First-principles data

At the r2SCAN+rVV10 with HSE06 band edges level, an Al-on-As antisite defect (AlAs) in K3AlAs2 (P-1) (atomic position 2i: 0.3, 0.66, 0.81) shows a spectral width of the emission at T = 300 K (h⁺ capture, initial q = -1) of 0.29 eV.

According to r2SCAN with HSE06 band edges, the O vacancy (VO) in Mg6TiO8 (Fm-3m) (Wyckoff position 24e at (0.23, 0, 0)) (remark: further charges may be stable) has a spectral width of the emission at T = 300 K (h⁺ capture, initial q = +1) of 0.71 eV.

At the r2SCAN with HSE06 band edges level, substitutional Al on the Si site (AlSi) in ordered Ge0.5Si0.5S2 (I-4) (remark: further charges may be stable) shows an emission bandwidth at 300 K for electron capture by a center of charge 0 of 0.37 eV.

At the r2SCAN with HSE06 band edges level, a S-on-B antisite defect (SB) in NaBS2 (R-3c) shows an emission bandwidth at 300 K for electron capture by a center of charge 0 of 0.55 eV.